We ran HSE06 on Ba<sub>2</sub>La<sub>2</sub>Nd<sub>2</sub>Mg<sub>3</sub>HfTa<sub>2</sub>O<sub>18</sub> (P-3, #147) (remark: 4f levels left out) and found that its calculated VBM–CBM gap is 5.69 eV. We ran PET-OMat-S (machine-learned potential) on ScRhAu2 (I-4m2) and found that its minimum optical phonon frequency ω<sub>min</sub> at the Γ point (imaginary modes negative) is 99.54 cm^-1. We ran r2SCAN on CaRhAs<sub>2</sub> (I4/mmm, #139) and found that its unscreened Drude ħω_p is 4.79 eV, its minimum unscreened plasma energy over polarizations is 1.41 eV, its lowest-energy plasmon is 16.34 eV, its localised surface plasmon Q factor (−ε<sub>1</sub>/ε<sub>2</sub>) for 633 nm light is 0.20, its solar absorptance at zero transmittance is 41 % and its light transmittance τ<sub>v</sub> of a 10 nm layer is 33 %. When a Fe<sub>Nb</sub> center in beta-W-type Nb<sub>3</sub>In (on 1 of 24 sublattice sites) is calculated with HSE06, the electronic DOS in a window of about ±0.4 eV centered on the Fermi energy is 0.795 states/eV per atom, the electron spin polarization in an energy window around E<sub>F</sub> is -2.93 % and the maximum atom-resolved spin moment is 3.303 μB. When Nb<sub>2</sub>Ga (I4/mcm, #140) is calculated with r2SCAN, the mean ε2 over 800–2500 nm (interband only, no Drude term) is 38. When a configurationally random alloy of Sc<sub>0.25</sub>In<sub>0.75</sub>NbO<sub>4</sub> (P2/c, #13) is calculated with r2SCAN, the enthalpy of mixing is 1.9 meV/atom, the Ω (regular solution model) is 0.060 eV per shared site, the density is 5.87 g cm⁻³ and the unit-cell volume increase over the Vegard value is 0.0 %. When MgIr<sub>2</sub>Si<sub>2</sub> (I4/mmm, #139) is calculated with HSE06, the calculated VBM–CBM gap is 0.00 eV. When Cs<sub>2</sub>Mg<sub>3</sub>GeAs<sub>4</sub> (C222, #21) is calculated with r2SCAN+rVV10, the occupied As 4s band center relative to the valence band maximum is -9.75 eV, the number of electrons in occupied 4p states per As atom is 4.5 and the occupied As 4p band center relative to the valence band maximum is -1.63 eV. We ran HSE06 on Rh6IrGa (P4/mmm) and found that its calculated VBM–CBM gap is 0.00 eV. We ran PBEsol on the TiCo<sub>2</sub>Al<sub>2</sub>(100) surface (I4mm, #107) (film 11.2 angstroms in thickness) and found that its magnetization M is 0.24 μB/atom. We ran r2SCAN+rVV10 on the Tl<sub>5</sub>SrTiTaSe<sub>8</sub>(011) surface (P2, #3) and found that its surface energy σ is 0.35 J m⁻². We ran r2SCAN on YIrIn (P-62m, #189) and found that its number of electrons in occupied 5p states per In atom is 2.1 and its band center ε_5p − E<sub>F</sub> of occupied In states is -2.97 eV. We ran GW (G0W0 from r2SCAN) on Ag2B2Se3S (C2) and found that its calculated VBM–CBM gap is 2.78 eV. We ran r2SCAN+rVV10 on Fr<sub>2</sub>Ga<sub>2</sub>As<sub>2</sub>O (C2/m, #12) and found that its number of electrons in occupied 4s states per Ga atom is 0.9, its occupied Ga 4s band center relative to the valence band maximum is -6.24 eV, its number of electrons in occupied 4p states per Ga atom is 1.6, its occupied Ga 4p band center relative to the valence band maximum is -4.58 eV, its number of electrons in occupied 4s states per As atom is 1.6 and its occupied As 4s band center relative to the valence band maximum is -9.80 eV. We ran r2SCAN on Zr<sub>2</sub>SnC MAX phase and found that its electrical resistivity along the a axis at 300 K is 14 micro-ohm cm and its electrical resistivity along the c axis at 300 K is 30 micro-ohm cm. We ran rVV10 on Pt substituting for Fe (next to 4 Al and 4 Fe) in Fe3Al (Fm-3m) (8.33% Pt) and found that its electronic DOS in a window of about ±0.4 eV centered on the Fermi energy is 0.867 states/eV per atom, its electron spin polarization in an energy window around E<sub>F</sub> is -25.26 %, its total spin magnetic moment of the cell is 22.18 μB and its maximum atom-resolved spin moment is 2.461 μB.